First-principles data

crystal, symmetry, system, theory, result
carbon dioxide (CO2), "R-3c, no. 167", 1 GPa, HSE06+D3, computed min. direct gap 8.579 eV
ordered BeSnP1.5As0.5, "C2, no. 5", -, QSGW, computed min. direct gap 1.615 eV
BiSbTe5, "Cm, no. 8", "-3% strain along the [010] axis, no transverse cell relaxation", r2SCAN+rVV10+SOC, computed min. direct gap 0.403 eV
MgLa2PbO6, "R-3, no. 148", -, r²SCAN, computed min. direct gap 3.184 eV
Cs2InCl5, "P4/mmm, no. 123", "ε_[100] = -1%, uniaxial", r²SCAN, computed min. direct gap 3.494 eV
Ca3Sc3Sn2TaO14, "P321, no. 150", -, Hartree-Fock, computed min. direct gap 12.90 eV
Pb4SnSe2Te3, R-3m, +0.75% biaxial strain in the (0001) plane, GW (G0W0@r2SCAN), computed min. direct gap 0.696 eV
ordered Cd0.75Hg0.25Se0.5Te0.5, "P3m1, no. 156", -, HSE12, computed min. direct gap 0.919 eV; m_h* (harmonic average over directions) 0.219 mₑ